formula & symmetry & functional & remark & result \\
\hline
orthorhombic Cu$_{3}$IrHf$_{4}$ & Pmmm & r2SCAN & - & states at Fermi level with spin-orbit coupling 0.90 per eV per atom; cohesive energy with spin-orbit coupling 5.63 eV/atom \\
Hf2ZrVS8 & P2/m & HISS & - & largest spin moment on one atom 1.113 μB \\
trigonal Ge$_{4}$SiC & P3m1 & WC & doubtful: it includes the strain energy of another functional's geometry & formation energy 0.43 eV per atom \\
tetragonal Zn$_{4}$Pt$_{5}$Mn & P4/mmm & r2SCAN & - & largest spin moment within a sphere 4.04 μB \\